{"formula": "monoclinic InSn2SbO8", "sg": "C2/m", "xc": "r2SCAN meta-GGA", "bulk modulus B0 [GPa]": 198}
{"formula": "Ca7Al3N2", "sg": "Cmmm", "xc": "r2SCAN meta-GGA", "resistivity–mean free path product along the worst axis [×10⁻¹⁶ Ω m²]": 37.9}
{"formula": "orthorhombic Y2HfO5", "sg": "Pnma", "xc": "r2SCAN meta-GGA", "ΔE(VB1–VB2) [eV]": 0.00}
{"formula": "tetragonal Sc2FeAlC", "sg": "P4/mmm", "xc": "DFT (PBEsol)", "V/N [A^3/atom]": 15}
{"formula": "monoclinic Tl3YNp2Se6", "sg": "C2/m", "xc": "r2SCAN+rVV10", "m*h,b [m_e]": 0.66, "hole effective mass along a [m_e]": 0.68, "out-of-plane hole effective mass (⊥ ab) [m_e]": 14}
{"formula": "Au3Cu2", "sg": "P-3m1", "case": "+1.2% uniaxial strain along [11-20]", "xc": "r2SCAN meta-GGA", "remark": "doubtful", "energy relative to the unstrained structure [meV atom⁻¹]": -0.224}
{"formula": "trigonal Hf4S7Cl", "sg": "P3m1", "xc": "r2SCAN+rVV10", "charge-current spin polarization Pj (majority spin positive) [%]": 0.00, "rms Fermi velocity [10⁵ m/s]": 3.23, "minimum plasma energy ħω_p over all directions [eV]": 0.59, "ρ0λ [10⁻¹⁶ Ω m²]": 34.2, "resistivity times electron mean free path along the axis where the product is smallest [10⁻¹⁶ Ω m²]": 23.4, "ρ0λ along the worst transport axis [10⁻¹⁶ Ω m²]": 438.8}
{"formula": "KNaCu2Br4", "sg": "I222", "xc": "vdW-DF3-opt2", "directional harmonic mean hole mass ⟨1/mh*⟩⁻¹ [m_e]": 1.068}
{"formula": "tetragonal ZrMn2Fe6(105)", "sg": "I41/amd", "xc": "r2SCAN meta-GGA", "specific surface energy [J m⁻²]": 2.1}
{"formula": "monoclinic Ag3PuCl2F6", "sg": "C2/m", "xc": "r2SCAN+U", "number of electrons in occupied 4d states per Ag atom": 9.9, "occupied Ag 4d band center relative to the Fermi level [eV]": -1.77, "number of electrons in occupied 6d states per Pu atom": 1.2, "occupied Pu 6d band center relative to the Fermi level [eV]": -5.49, "number of electrons in occupied 5f states per Pu atom": 4.4, "occupied Pu 5f band center relative to the Fermi level [eV]": -3.61}
{"formula": "Mo2AsP", "sg": "Pmc21", "xc": "DFT (PBEsol)", "DOS within ~0.4 eV of EF [states/eV per atom]": 0.612, "Hill-averaged shear modulus GH [GPa]": 105.1, "E_VRH [GPa]": 268.9, "maximum zone-centre phonon frequency ω_max of the modelled cell [cm^-1]": 386.2, "excess enthalpy over a mechanical mixture of Pnma MoAs and Pnma MoP [meV atom⁻¹]": 22.52, "VRH Poisson's ratio": 0.279}
{"formula": "orthorhombic Y4N3F", "sg": "Cmmm", "xc": "r2SCAN meta-GGA", "average partial charge on yttrium by Bader partitioning [e]": 1.78, "average partial charge on nitrogen by Bader partitioning [e]": -2.06, "average partial charge on fluorine by Bader partitioning [e]": -0.93}
{"formula": "Ba2CaWO6", "sg": "I4/m", "xc": "r2SCAN meta-GGA", "EFG tensor eigenvalue Vzz for Ba [×10²¹ V/m²]": -3.60, "η of the EFG at Ba": 0.00, "size of the Ba NMR quadrupolar coupling CQ [MHz]": 20.6, "highest nuclear quadrupole resonance frequency of barium [MHz]": 10.3, "EFG tensor eigenvalue Vzz for Ca [×10²¹ V/m²]": 0.053, "η of the EFG at Ca": 0.00}
{"formula": "Y2O3 glass", "case": "Na interstitial defect", "xc": "HSE06 hybrid DFT", "remark": "this method failed its lab check; a learned potential made the glass; the carrier often lies away from the defect", "site-to-site spread (1σ) of the (+1/0) transition level above the valence band maximum [eV]": 0.14}
{"formula": "monoclinic SrSiN2", "sg": "P21/c", "case": "free carriers (electrons)", "xc": "HSE06 with spin–orbit coupling", "thermoelectric power at 300 K and a carrier density of 1e+18 cm⁻³ [μV/K]": -385, "thermoelectric power at 300 K and a carrier density of 1e+19 cm⁻³ [μV/K]": -197, "thermoelectric power at 300 K and a carrier density of 1e+20 cm⁻³ [μV/K]": -67, "thermoelectric power at 300 K and a carrier density of 1e+21 cm⁻³ [μV/K]": -43}
{"formula": "Ho3GaO6", "sg": "Cmc21", "xc": "r2SCAN meta-GGA", "remark": "4f levels left out", "∂Eg/∂p [meV/GPa]": 22.0, "computed slope of Eg versus the natural logarithm of volume [eV]": -3.50, "computed dE_g^dir/d ln V [eV]": -3.96, "bulk modulus of elasticity [GPa]": 159}
{"formula": "Cu2MgSiS4(010) covered by Rb2PbCl6(111)", "xc": "r2SCAN+rVV10 with HSE06 band edges", "ΔEv (film relative to the substrate) [eV]": -1.41, "ΔEc (film relative to the substrate) [eV]": -2.24}
{"formula": "hexagonal Sc3RuAl3Ge2", "sg": "P-62m", "xc": "r2SCAN meta-GGA", "real part of the dielectric constant at a wavelength of 633 nm": 10, "imaginary permittivity ε″ at 633 nm": 20}
{"formula": "double perovskite Ca2FeTaO6", "xc": "r2SCAN+U", "EFG tensor eigenvalue Vzz for Ca [×10²¹ V/m²]": -2.20, "η of the EFG at Ca": 0.16, "size of the Ca NMR quadrupolar coupling CQ [MHz]": 2.17, "highest nuclear quadrupole resonance frequency of calcium [MHz]": 0.463, "EFG tensor eigenvalue Vzz for Fe [×10²¹ V/m²]": -0.75, "η of the EFG at Fe": 0.39}
{"formula": "Ga2Al5As2Sb5", "sg": "R3m", "case": "-1.2% uniaxial strain along [0001]", "xc": "HSE06 hybrid DFT", "lowest zone-centre optic mode frequency (negative when imaginary) [cm^-1]": 31.56}
{"formula": "BaCa2Cu", "sg": "P4/mmm", "xc": "r2SCAN meta-GGA", "η of the EFG at Ba": 0.00, "η of the EFG at Ca": 0.00}
{"formula": "tetragonal AgInSe2", "case": "positive charge carriers (holes)", "xc": "r2SCAN with spin–orbit coupling", "remark": "The undoped crystal's own electrons and holes change the coefficient by 10 μV/K or more up to 10¹⁸ per cm³ at 600 K and up to 10¹⁹ at 900 K, and the second set's often at heavier doping and lower temperature too. Those values, of which some even have their sign reversed, hang on the gap, and on giving electrons and holes the same relaxation time. r2SCAN usually makes a gap too narrow. HSE06 gives these bands a gap of 0.90 eV", "thermoelectric power at 600 K and a carrier density of 1e+18 cm⁻³ [μV/K]": 238, "thermoelectric power at 600 K and a carrier density of 1e+19 cm⁻³ [μV/K]": 391, "thermoelectric power at 600 K and a carrier density of 1e+20 cm⁻³ [μV/K]": 224, "thermoelectric power at 600 K and a carrier density of 1e+21 cm⁻³ [μV/K]": 106}
{"formula": "Ti5Pt3", "sg": "P63/mcm", "xc": "r2SCAN meta-GGA", "density of states at the Fermi level [per eV per atom]": 0.64}
{"formula": "Nb13Au3", "sg": "Pmmm", "xc": "r2SCAN meta-GGA", "σ_abs/V for a small spherical nanoparticle in water at λ = 400–700 nm [μm²/μm³]": 12, "σ_abs/V for a small spherical nanoparticle in water at λ = 700–1350 nm [μm²/μm³]": 3.0}